First-principles data

Hf3ZrN4Se2 in Cm, No. 8 by DFT (PBEsol) → incompressibility 166 GPa
Sc4GeN3 in P63/mmc, No. 194 by r2SCAN meta-GGA → incompressibility 162 GPa
TaCo2B2 in I4/mmm, No. 139 by r2SCAN meta-GGA → incompressibility 316 GPa
NdZnSi in P-6m2, No. 187 by r2SCAN meta-GGA → incompressibility 87 GPa
Ta6Mo5Ir in Immm by r2SCAN meta-GGA → incompressibility 251 GPa
Sc3PtC4 in Immm by r2SCAN meta-GGA → incompressibility 194 GPa
Fe2Ti2TeSe in P-4m2, No. 115 by r²SCAN+rVV10 → incompressibility 166 GPa
MnFePtNi3 in Pmmm, No. 47, 1/1 superlattice by PET-OMat-S (machine-learned potential) → incompressibility 174 GPa
V3Mo2Al in P4/mmm, No. 123 by r2SCAN meta-GGA → incompressibility 178 GPa
BaMgGa in P4/nmm, No. 129 by r2SCAN meta-GGA → incompressibility 27 GPa
Li6B4O9 in P21/c, No. 14 by r2SCAN meta-GGA → incompressibility 59 GPa
PbGeSeO6 in P312 by MACE-MPA-0 (machine-learned potential) → incompressibility 102 GPa